Within r2SCAN + SOC, Cs2Rb3KH6 (C2/m) is found to have a valence-band spin splitting Δ<sub>v</sub> of 0.00 meV, a valence-band spin-splitting coefficient α of 0.00 eV Å, a conduction band spin-splitting energy of 0.00 meV and a linear spin-splitting coefficient of the conduction band of 0.00 eV Å. The (100) surface of tetragonal Y<sub>2</sub>Sb (I4/mmm, tetragonal) (8.7 Å thick layer) was studied in HISS+SOC, where its near-Fermi-level density of states (DOS, window half-width ≈ 0.2 eV) equals 0.929 states/eV per atom. BiCuIrO5 (P-1) was studied in r2SCAN+U, where its maximum sphere-projected spin moment equals 0.63 μB and its ΔE (lowest non-altermagnetic order minus lowest altermagnetic order) equals -12 meV per magnetic atom. rhombohedral Na<sub>2</sub>PbV<sub>2</sub>O<sub>7</sub> (R32, rhombohedral) was studied in r2SCAN meta-GGA, where its electron effective mass equals 5.60 m_e. Within rVV10, orthorhombic CTe<sub>2</sub> (carbon ditelluride) (Pbcn, orthorhombic) ((001) plane strained biaxially by -2.4%) is found to have an energy relative to the unstrained structure of 2.330 meV atom⁻¹ and an average in-plane stress (tensile positive) of -0.477 GPa. Sc on Mg's site in Cu2MgO4 (I41/a) was studied in r2SCAN with HSE06 band edges (remark: further charges may be stable), where its (+/0) level relative to the valence band maximum equals 2.00 eV and its (+/0) level's depth below the conduction band minimum equals 0.12 eV. cubic HfMnCo<sub>2</sub> (Fm-3m, cubic) was studied in r2SCAN meta-GGA, where its DOS at E<sub>F</sub> equals 0.38 per eV per atom. Within r2SCAN meta-GGA, orthorhombic TiNb<sub>3</sub>C<sub>4</sub> (Cmmm, orthorhombic) is found to have an ε<sub>1</sub> at 633 nm of 1.7 and an ε<sub>2</sub> at 633 nm of 10. sillimanite (Al<sub>2</sub>SiO<sub>5</sub>) (evaluated at temperature T = 600 K) was studied in r2SCAN meta-GGA, where its lattice thermal conductivity (κ<sub>l</sub>) along [100] equals 6.7 W/m·K, its phonon thermal conductivity along b equals 14 W/m·K and its c-axis phonon thermal conductivity k<sub>ph</sub> equals 6.5 W/m·K. Within r2SCAN+rVV10, CuInSnSe4 (Imma) is found to have an occupied Sn 5s band center relative to the valence band maximum of -7.80 eV, an electron occupation of the 5p subshell per tin atom of 2.0, an electron occupation of the 4p subshell per selenium atom of 4.6 and an occupied Se 4p band center relative to the valence band maximum of -2.82 eV. Within rVV10, rhombohedral SnBi<sub>2</sub>S<sub>2</sub>Te<sub>2</sub> (R3m, rhombohedral) is found to have a formation enthalpy of -0.38 eV per atom. Within r2SCAN+rVV10, orthorhombic C<sub>14</sub>H<sub>8</sub>N<sub>2</sub>O<sub>8</sub> (Aea2, orthorhombic) is found to have an electron occupation of the 2p subshell per nitrogen atom of 3.6 and an occupied N 2p band center relative to the valence band maximum of -3.15 eV.